{"compound": "LuCsO2", "space_group": "P4/nmm, No. 129", "method": "GGA-PBE", "unit cell volume (8 atoms) [Å³]": 173.6}
{"compound": "Ti2HfCN2", "space_group": "I4/mmm", "method": "PET-OMAD-S (machine-learned potential)", "unit cell volume [Å³]": 124.2, "number of formula units Z": 2}
{"compound": "Ti2CSi", "space_group": "Pmc21", "method": "r²SCAN", "unit cell volume [Å³]": 94.52, "number of atoms in the cell": 8}
{"compound": "UCoBa2O6", "space_group": "Fm-3m, No. 225", "method": "r²SCAN+U", "unit cell volume (40 atoms) [Å³]": 591.6}
{"compound": "Ir2TaZr", "space_group": "P4/mmm, No. 123", "method": "r²SCAN", "unit cell volume [Å³]": 67.27, "number of atoms in the cell": 4}
{"compound": "NaSn2VBr8", "space_group": "P2/m", "method": "r²SCAN+U+rVV10", "unit cell volume [Å³]": 366.7, "number of atoms in the cell": 12}
{"compound": "orthorhombic BaSi2", "space_group": "Pnma, No. 62", "method": "r²SCAN", "unit cell volume [Å³]": 707.5, "number of formula units Z": 8}
{"compound": "PdSc", "space_group": "Pm-3m, No. 221", "method": "LDA", "unit cell volume (Z = 1) [Å³]": 33.68, "volume per atom [Å³]": 16.84}
{"compound": "LiYZr15O30", "space_group": "P1", "method": "r²SCAN", "unit cell volume (Z = 1) [Å³]": 574.8, "volume per atom [Å³]": 12.23}
{"compound": "MoWS2Te2", "space_group": "Cm, No. 8", "method": "PET-OMAD-S+D3(BJ) (machine-learned potential)", "unit cell volume [Å³]": 231.5, "number of formula units Z": 2}
{"compound": "BaTaO3", "space_group": "Pm-3m", "method": "GGA-PBEsol", "unit cell volume [Å³]": 67.94, "number of atoms in the cell": 5}
{"compound": "ZrHfS4", "space_group": "P2/m, No. 10", "method": "SCAN+rVV10", "unit cell volume [Å³]": 272.4, "number of formula units Z": 2}